| Crystal | Space group | Theory | Result |
|---|---|---|---|
| FrK3I4 | Cmmm | PET-MAD-S 1.6 (machine-learned potential) | unit-cell volume (Z = 2) 793.2 Å³; volume per atom 49.57 Å³ |
| ZrSi6CGe6 | R3m, #160 | r²SCAN | unit cell volume (hexagonal axes) 848.0 Å³; number of formula units Z 3 |